Computed values

At the r²SCAN level, the (010) surface of rhenium iridium silicide (ReIrSi2) (P21) shows a surface energy of 2.0 J/m². At the LDA level, the (010) surface of InGa4Al (C2/m) (9.6 Å film) (remark: doubtful: it includes the strain energy of another functional's geometry) shows a surface energy of 0.7 J/m². According to r2SCAN+rVV10, the (110) surface of cesium copper bromide (CsCuBr3) (C2221) (outermost layer Cs, subsurface Br) has a surface energy of 0.2 J/m². At the MEAM (force field) level, the (10-11) surface of CoPt4 (R-3m) (4.7 Å film) shows a surface energy of 2.1 J/m². At the r2SCAN+rVV10 level, Sc4Te3I2 (0001) (P-3m1) shows a surface energy of 0.1 J/m². At the r²SCAN level, PdSbAs (110) (P213) shows a surface energy of 0.9 J/m². At the r²SCAN level, the (210) surface of Rh2Si (Pnma) shows a surface energy of 1.9 J/m². According to r²SCAN, the (10-11) surface of PrNi4B (P6/mmm) (ending in half a plane of Pr over Ni) has a surface energy of 1.9 J/m². At the SevenNet-l3i5 (machine-learned potential) level, the (001) surface of Pt-Ni compound Pt2Ni (I41/amd) (22.8 Å slab) shows a surface energy of 2.2 J/m². At the r²SCAN level, the (210) surface of Ba3SrTi2Re2O12 (Pn-3m) shows a surface energy of 1.5 J/m². According to PBEsol, Cu3Au-type Pt3Sn (311) (3.6 Å slab) has a surface energy of 1.7 J/m². According to r2SCAN+U, beta′-MoO3 (010) has a surface energy of 0.3 J/m². According to r2SCAN+rVV10, the (010) surface of gallium aluminum oxide (GaAlO3) (Pna21) has a surface energy of 1.8 J/m². At the r²SCAN level, the (010) surface of calcium tin nitride (Ca7SnN6) (Ibam) shows a surface energy of 1.1 J/m². At the r²SCAN level, the (120) surface of Ta-Cu-Al compound TaCuAl (Amm2) shows a surface energy of 2.5 J/m². According to r2SCAN+U, the (001) surface of TbFeO3 (Pnma) has a surface energy of 1.5 J/m². At the r2SCAN+rVV10 level, the (10-12) surface of GeW18S35 (P3m1) (remark: may be polar) shows a surface energy of 1.1 J/m². At the r²SCAN level, the (110) surface of Cu-Ti-Al compound Cu2TiAl (Fm-3m) (outermost layer Cu2TiAl, subsurface Cu2TiAl) shows a surface energy of 2.0 J/m². At the r²SCAN level, the (201) surface of potassium yttrium sulfide (KY5S8) (C2/m) shows a surface energy of 0.5 J/m². According to r²SCAN, the (001) surface of neodymium copper nickel oxide (NdCu3Ni4O12) (Immm) has a surface energy of 1.0 J/m². According to r²SCAN, the (130) surface of barium oxide (Ba5O4) (I4/m) has a surface energy of 0.3 J/m². At the r²SCAN level, Gd3CuSiS7 (11-20) (P63) (outermost layer Gd (out of GdS), subsurface Gd, S (out of GdS) and S) shows a surface energy of 1.0 J/m². At the r²SCAN level, the (100) surface of zirconium antimonide (Zr5Sb3) (Pnma) (outermost layer Zr, subsurface Zr, 2 Sb, 2 Zr, Sb and 2 Zr) shows a surface energy of 1.5 J/m². At the LAK level, the (010) surface of lithium tantalum oxide (Li2TaO3) (C2/m) (4.4 Å slab) (remark: doubtful: it includes the strain energy of another functional's geometry) shows a surface energy of 2.0 J/m².